Within r²SCAN, Hf4C2TeS (P-6m2) is found to have a volume of the unit cell (8 atoms) of 129.4 Å³.
Within r2SCAN+rVV10, RhBiTe (Pbca) is found to have a volume of the unit cell of 569.3 Å³ and a number of formula units Z of 8.
tetragonal Fe2B (I4/mcm) was studied in vdW-DF3-opt2, where its volume of the unit cell equals 105.6 Å³ and its number of atoms in the cell equals 12.
Within r²SCAN, CuBa2GeSi2 (Fmmm) is found to have a volume of the unit cell of 1235 Å³, a number of atoms in the cell of 48 and a volume per atom of 25.73 Å³.
Within r2SCAN+rVV10, AgPtCl6 (C2/c) is found to have a volume of the unit cell of 766.4 Å³, a number of formula units Z of 4 and a volume per atom of 23.95 Å³.
Within PBEsol, In4Cu3 (Cmmm) is found to have a volume of the unit cell of 256.0 Å³ and a number of formula units Z of 2.
CoZr2 (I4/mcm) was studied in BLYP, where its volume of the unit cell (Z = 4) equals 230.6 Å³ and its volume per atom equals 19.22 Å³.
AlGaP2 (P-4m2) was studied in SCAN, where its volume of the unit cell (4 atoms) equals 81.96 Å³.